{"formula": "Ba₂Ca₂O₂SeTe", "sg": "P3m1, #156", "xc": "r2SCAN+D3(BJ)", "minimum optical phonon frequency ω_min at the Γ point (imaginary modes negative) [cm-1]": 50.05, "one-third of the trace of the high-frequency dielectric tensor": 4.088, "long-wavelength index of refraction (isotropic average)": 2.022, "birefringence (ne − no)": -0.020}
{"formula": "ordered AuSn₀.₅Ge₀.₅Br₃", "sg": "R3̄, #148", "xc": "MACE-MPA-0+D3(BJ) (machine-learned potential)", "minimum optical phonon frequency ω_min at the Γ point (imaginary modes negative) [cm-1]": 17.80}
{"formula": "V₂MoFe", "sg": "Fm3̄m, #225", "xc": "LDA", "minimum optical phonon frequency ω_min at the Γ point (imaginary modes negative) [cm-1]": 229.2}
{"formula": "Cd5STe4", "sg": "I-4", "case": "+3.38% shear strain between [001] and [110]", "xc": "HSE06", "minimum optical phonon frequency ω_min at the Γ point (imaginary modes negative) [cm-1]": 43.54}